DFT results

Mg$_3$AlHfTi$_3$N$_8$ (R$\bar{3}$m), double counting: following, bands: r2scan, kelvin: 600, wavelength: 5000
functional: r2SCAN+DMFT at 600 K with no U on the anions, paramagnetic
energy of the lowest plasmon by DMFT, for the best-conducting or the mean polarisation: 1.18 eV